Simulation summary

## CoBaF4 (Cmc21, no. 36)
the RPA on the spins' coupling (on r2SCAN+U's orbitals) results
RPA ferromagnetic stabilization energy: -16 meV per magnetic atom

## CuC2H3PO3·H2O (P21/c)
the RPA on the spins' coupling (on r2SCAN+U's orbitals) results
remark: too small to rank the orders
RPA ferromagnetic stabilization energy: 0.0 meV per magnetic atom